First-principles data

1. SrAlVO5 (C2/c, No. 15): r²SCAN energy above the hull (EAH) 72 meV per atom, cohesive energy 6.08 eV per atom, D_calc 4.16 g/cm³
2. perovskite RbUO3: r2SCAN+U energy above the hull (EAH) 0.0 meV per atom, D_calc 7.57 g/cm³